First-principles data

MnCo$_{2}$Zn$_{2}$ (No. 166) was studied in r2SCAN, where its Im ε$_{inter}$ at ħω = 0.5 eV equals 26, its Im ε$_{inter}$ at ħω = 0.75 eV equals 14, its Im ε$_{inter}$ at ħω = 1 eV equals 14, its Im ε$_{inter}$ at ħω = 1.25 eV equals 14, its Im ε$_{inter}$ at ħω = 1.5 eV equals 16 and its Im ε$_{inter}$ at ħω = 2 eV equals 16. Within r2SCAN, Y3PtGa3Sn2 (P-62m) is found to have an Im ε$_{inter}$ at ħω = 3 eV of 15 and an Im ε$_{inter}$ at ħω = 5 eV of 7.1. Within r2SCAN, Zr2Ti3Ru (R-3m) is found to have an Im ε$_{inter}$ at ħω = 3 eV of 18 and an Im ε$_{inter}$ at ħω = 5 eV of 10. Ta$_{4}$CS$_{5}$ (No. 12) was studied in r2SCAN, where its Im ε$_{inter}$ at ħω = 3 eV equals 13 and its Im ε$_{inter}$ at ħω = 5 eV equals 8.0.